DFT results

| formula | space group | functional | remark | ratio of bulk to shear moduli (K/G) | compressional wave velocity [km s⁻¹] | transverse acoustic velocity [km s⁻¹] | mean sound velocity v$_{m}$ [km s⁻¹] | Θ$_{D}$ [K] | minimum phonon thermal conductivity [W/m·K] |
|---|---|---|---|---|---|---|---|---|---|
| tetragonal CrFePd$_{4}$ | #123 | DFT (r2SCAN) | metallic, and in good metals electrons carry most of the heat | 2.54 | 4.97 | 2.52 | 2.83 | 347 | 0.94 |